First-principles data

When Ag3PO4 (I-42m) is calculated with DD-r²SCANH, the calculated electronic band gap is 2.7 eV.

When Rb3CeAc2O6 (C2/m) is calculated with r²SCAN+U, the calculated electronic band gap is 1.1 eV.